Simulation summary

crystal  space group  theory  electronic heat capacity coefficient γ [mJ/(mol K²)]
monoclinic VMo2Se6  C2/m, #12  PBEsol+DMFT  19.503